First-principles data

| crystal | space group | method | remark | result |
|---|---|---|---|---|
| niobium aluminum carbide Nb2AlC | R-3m | HSE06 hybrid DFT | - | volume of the conventional unit cell (hexagonal axes) 175.9 Å³; number of atoms in the cell 12 |
| strontium zirconium titanium oxide Sr3Zr2TiO9 | Cmmm | rigid-ion Morse (force field) | - | volume of the conventional unit cell 408.3 Å³; number of formula units Z 2 |
| molybdenum cobalt silicide MoCoSi4 | R-3m | r2SCAN meta-GGA | - | volume of the conventional unit cell (hexagonal axes) 506.3 Å³; number of formula units Z 6 |
| strontium gallium oxide Sr8Ga2O | C2/m | r²SCAN+rVV10 | - | volume of the conventional unit cell (22 atoms) 857.6 Å³ |
| hafnium tantalum carbide Hf3TaC4 | I4/mmm | DFT (PBEsol) | - | volume of the conventional unit cell 189.5 Å³; number of atoms in the cell 16 |
| MoTe4Br | P-1 | PBE+D3(BJ) | - | volume of the conventional unit cell 348.2 Å³; number of formula units Z 2 |
| MgCr4SiB4 | Cmmm | r2SCAN meta-GGA | - | volume of the conventional unit cell (20 atoms) 189.2 Å³ |
| TaRuNiSi3 | R3m | r2SCAN meta-GGA | - | volume of the conventional unit cell (hexagonal axes, 18 atoms) 271.2 Å³ |
| orthorhombic Cd2O4Sn | - | MACE-MPA-0 (machine-learned potential) | - | volume of the conventional unit cell (Z = 2) 184.8 Å³ |
| Zr-Ag compound Zr2Ag | I4/mmm | EAM (force field) | doubtful: it relaxed to a cell whose proportions differ from the given one's by over 8% | volume of the conventional unit cell (6 atoms) 128.4 Å³; volume per atom 21.40 Å³ |
| rock-salt RbBr | Fm-3m | HSE06 hybrid DFT | - | volume of the conventional unit cell (Z = 4) 339.2 Å³; volume per atom 42.40 Å³ |
| Ta-Cu compound Ta2Cu3 | P4/nmm | PET-OMat-S (machine-learned potential) | - | volume of the conventional unit cell (Z = 2) 144.5 Å³ |